Computed values

optPBE-vdW predicts that monoclinic Cu2HgSnTeSe3 [Cm, #8] has an alloy formation enthalpy from the I-42m parent compounds Cu2HgSnTe4 and Cu2HgSnSe4 of 6.508 meV per atom.